First-principles data

the barium indium nitride Ba7In3N2 in Cmmm, No. 65 was studied in r2SCAN, where its energy above hull equals 35 meV/atom, its cohesive energy equals 3.15 eV/atom, its states at Fermi level equals 0.42 per eV per atom, its unenhanced Sommerfeld coefficient equals 11.9 mJ/(mol K²) and its density equals 5.27 g/cm³. Within r2SCAN+rVV10, amorphous Sn47Ga22In22W9 oxide (remark: a learned potential made the glass) is found to have a vibrational entropy at 300 K of 2.42 k_B per atom and a zero-point energy of 68.7 meV/atom. Within r2SCAN, Zr5Ge3Si in P63/mcm is found to have an energy above hull of 41 meV/atom, a cohesive energy of 5.86 eV/atom, a states at Fermi level of 0.44 per eV per atom, an unenhanced Sommerfeld coefficient of 9.36 mJ/(mol K²) and a density of 6.86 g/cm³. Within r2SCAN+rVV10, amorphous Hf48Zr31Al21 oxynitride with 7% N (remark: a learned potential made the glass) is found to have a vibrational entropy at 300 K of 2.23 k_B per atom and a zero-point energy of 72.1 meV/atom. Within r2SCAN, the Zr-Zn-Sn compound Zr2Zn3Sn in Fmmm, No. 69 is found to have an energy above hull of 27 meV/atom, a cohesive energy of 3.57 eV/atom, a states at Fermi level of 0.35 per eV per atom, an unenhanced Sommerfeld coefficient of 4.92 mJ/(mol K²), a density of 7.54 g/cm³ and a formation energy with spin-orbit coupling of -0.396 eV/atom. the barium silver hafnium selenide Ba2AgHfSe5 in Cmc2_1, No. 36 was studied in r2SCAN+rVV10, where its energy above hull equals 84 meV/atom, its cohesive energy equals 4.65 eV/atom, its states at Fermi level equals 0.36 per eV per atom, its unenhanced Sommerfeld coefficient equals 7.74 mJ/(mol K²), its density equals 6.34 g/cm³ and its formation energy with spin-orbit coupling equals -1.562 eV/atom. the tungsten aluminum boride W2AlB2 in P4/mbm, No. 127 was studied in r2SCAN, harmonic, where its ratio of the lowest phonon gap's upper edge to its lower (1 if there is no gap) by r2SCAN equals 1.44, its zero-point energy by r2SCAN equals 66.9 meV per atom and its vibrational entropy at 298 K by r2SCAN equals 92.0 J/(mol K). Within PBEsol+DMFT, the Ta-Nb-Al compound Ta2NbAl5 in I4/mmm, No. 139 is found to have an electronic heat capacity coefficient γ of 5.824 mJ/(mol K²). Within r2SCAN+rVV10, the mercury antimonide HgSb2 in P-3m1, No. 164 is found to have an energy above hull of 41 meV/atom, a cohesive energy of 2.07 eV/atom, a states at Fermi level of 0.32 per eV per atom, an unenhanced Sommerfeld coefficient of 2.28 mJ/(mol K²), a density of 8.61 g/cm³ and a formation energy with spin-orbit coupling of 0.038 eV/atom. Within r2SCAN, Ca2(BO3)Cl in P2_1/c, No. 14 is found to have an isochoric heat capacity (50 K) of 19.6 J/(mol K), an isochoric heat capacity (100 K) of 60.9 J/(mol K), an isochoric heat capacity (200 K) of 105.7 J/(mol K), an isochoric heat capacity (298 K) of 127.4 J/(mol K), an isochoric heat capacity (600 K) of 155.4 J/(mol K) and an isochoric heat capacity (1000 K) of 166.6 J/(mol K). Th3P4-type hafnium(IV) nitride (Hf3N4) was studied in r2SCAN, where its isochoric heat capacity (50 K) equals 25.2 J/(mol K), its isochoric heat capacity (100 K) equals 57.4 J/(mol K), its isochoric heat capacity (200 K) equals 103.6 J/(mol K), its isochoric heat capacity (298 K) equals 131.6 J/(mol K), its isochoric heat capacity (600 K) equals 161.0 J/(mol K) and its isochoric heat capacity (1000 K) equals 169.4 J/(mol K). A (1 1 0) slab of Nb-V-Fe compound NbVFe2 in P4/mmm, No. 123 (t_film = 7.9 Å) was studied in PBEsol+DMFT, where its electronic heat capacity coefficient γ equals 23.316 mJ/(mol K²). Within PBEsol+DMFT, the cobalt copper indium antimonide CoCuInSb in P2/m, No. 10 is found to have an electronic heat capacity coefficient γ of 6.524 mJ/(mol K²). Ba6AsTe2At3 in C2/m, No. 12 was studied in r2SCAN+rVV10, where its energy above hull equals 0.0 meV/atom, its states at Fermi level equals 0.44 per eV per atom, its unenhanced Sommerfeld coefficient equals 12.4 mJ/(mol K²), its density equals 5.70 g/cm³ and its formation energy with spin-orbit coupling equals -1.681 eV/atom. Within r2SCAN+rVV10, GeSb2Te4 (GST124) in Pbam, No. 55 is found to have an isochoric heat capacity (50 K) of 99.4 J/(mol K), an isochoric heat capacity (100 K) of 146.3 J/(mol K), an isochoric heat capacity (200 K) of 166.6 J/(mol K), an isochoric heat capacity (298 K) of 170.8 J/(mol K), an isochoric heat capacity (600 K) of 173.6 J/(mol K) and an isochoric heat capacity (1000 K) of 174.3 J/(mol K). Within PBEsol+DMFT, TaNi2B4 in Immm is found to have an electronic heat capacity coefficient γ of 6.846 mJ/(mol K²). Within r2SCAN+U, ludwigite-type Ni5SnO4(BO3)2 in Pnma, No. 62 is found to have a vibrational entropy (50 K) of 9 J/(mol K), a vibrational entropy (100 K) of 54 J/(mol K), a vibrational entropy (200 K) of 175 J/(mol K), a vibrational entropy (298 K) of 284 J/(mol K), a vibrational entropy (600 K) of 535 J/(mol K) and a vibrational entropy (1000 K) of 747 J/(mol K). Within r2SCAN+rVV10, Ba2AuBi in Fm-3m is found to have an isochoric heat capacity (50 K) of 76.4 J/(mol K), an isochoric heat capacity (100 K) of 92.8 J/(mol K), an isochoric heat capacity (200 K) of 98.0 J/(mol K), an isochoric heat capacity (298 K) of 98.8 J/(mol K), an isochoric heat capacity (600 K) of 99.6 J/(mol K) and an isochoric heat capacity (1000 K) of 99.6 J/(mol K). the Ba-Mg-Sn compound BaMg3Sn3 in P2_1/m, No. 11 was studied in r2SCAN, where its energy above hull equals 103 meV/atom, its cohesive energy equals 2.79 eV/atom, its states at Fermi level equals 0.19 per eV per atom, its unenhanced Sommerfeld coefficient equals 3.08 mJ/(mol K²), its density equals 4.50 g/cm³ and its formation energy with spin-orbit coupling equals -0.372 eV/atom. Within r2SCAN, the Y-Mg-Pt compound YMg11Pt in C2/m, No. 12 is found to have an energy above hull of 36 meV/atom, a cohesive energy of 2.40 eV/atom, a states at Fermi level of 0.49 per eV per atom, an unenhanced Sommerfeld coefficient of 15.1 mJ/(mol K²), a density of 3.21 g/cm³ and a formation energy with spin-orbit coupling of -0.196 eV/atom. the magnesium nickel phosphide MgNi4P2 in R-3m, No. 166 was studied in PBEsol+DMFT, where its electronic heat capacity coefficient γ equals 11.494 mJ/(mol K²). MnSc2S4 in Fd-3m was studied in r2SCAN, where its vibrational entropy (50 K) equals 12.6 J/(mol K), its vibrational entropy (100 K) equals 50.4 J/(mol K), its vibrational entropy (200 K) equals 130.2 J/(mol K), its vibrational entropy (298 K) equals 189.7 J/(mol K), its vibrational entropy (600 K) equals 305.2 J/(mol K) and its vibrational entropy (1000 K) equals 392.7 J/(mol K). the cerium plutonium sulfide CePu2S3 in P-3m1, No. 164 was studied in r2SCAN, where its cohesive energy equals 5.45 eV/atom, its states at Fermi level equals 0.52 per eV per atom, its unenhanced Sommerfeld coefficient equals 7.32 mJ/(mol K²), its density equals 8.72 g/cm³ and its formation energy with spin-orbit coupling equals -2.192 eV/atom. the bismuth zinc nickel oxide Bi2ZnNiO6 in P2_1/c, No. 14 was studied in r2SCAN+U, where its energy above hull equals 89 meV/atom, its states at Fermi level equals 0.08 per eV per atom, its unenhanced Sommerfeld coefficient equals 1.9 mJ/(mol K²), its density equals 8.91 g/cm³ and its formation energy with spin-orbit coupling equals -1.125 eV/atom. Within r2SCAN+U+rVV10, Sr3Pb3Cu3O8Cl in Pm, No. 6 is found to have an energy above hull of 22 meV/atom, a states at Fermi level of 0.06 per eV per atom, an unenhanced Sommerfeld coefficient of 2.3 mJ/(mol K²), a density of 7.15 g/cm³ and a formation energy with spin-orbit coupling of -1.737 eV/atom. Within r2SCAN, the hafnium iron germanide Hf2Fe3Ge in P6_3/mmc, No. 194 is found to have an energy above hull of 11 meV/atom, a cohesive energy of 5.50 eV/atom, a states at Fermi level of 0.36 per eV per atom, an unenhanced Sommerfeld coefficient of 5.10 mJ/(mol K²), a density of 11.32 g/cm³ and a formation energy with spin-orbit coupling of -0.399 eV/atom. CaSc2O4 (calcium scandate) in Fd-3m, No. 227 was studied in r2SCAN, where its vibrational entropy (50 K) equals 3.5 J/(mol K), its vibrational entropy (100 K) equals 21.0 J/(mol K), its vibrational entropy (200 K) equals 72.8 J/(mol K), its vibrational entropy (298 K) equals 121.8 J/(mol K), its vibrational entropy (600 K) equals 227.5 J/(mol K) and its vibrational entropy (1000 K) equals 312.9 J/(mol K). Within PBEsol+DMFT, TiCo4Ge3 in I4/mmm (at 9 GPa) is found to have an electronic heat capacity coefficient γ of 42.128 mJ/(mol K²). Within PBEsol+DMFT, the molybdenum iridium germanide MoIrGe in F-43m, No. 216 is found to have an electronic heat capacity coefficient γ of 7.668 mJ/(mol K²). the Sr-Cu-Sn compound SrCu4Sn12 in Im-3, No. 204 was studied in r2SCAN, where its energy above hull equals 86 meV/atom, its cohesive energy equals 3.35 eV/atom, its states at Fermi level equals 0.41 per eV per atom, its unenhanced Sommerfeld coefficient equals 16.3 mJ/(mol K²), its density equals 7.13 g/cm³ and its formation energy with spin-orbit coupling equals -0.027 eV/atom. MnOsCo6Ga4 in I4/mmm was studied in PBEsol+DMFT, where its electronic heat capacity coefficient γ equals 67.16 mJ/(mol K²). Within r2SCAN, the barium silver telluride BaAg2Te2 in I4/mmm, No. 139 is found to have a lowest optical phonon at the zone centre (negative if imaginary) of 48.16 cm⁻¹, a mean linear thermal expansion coefficient at 300 K of 26.93 10⁻⁶/K, a thermal expansion coefficient across the c axis at 300 K of 36.90 10⁻⁶/K, a thermal expansion coefficient along the c axis at 300 K of 6.976 10⁻⁶/K, a mean Grüneisen parameter at 300 K of 2.481 and a heat capacity at constant pressure at 300 K of 130.55 J/(mol K).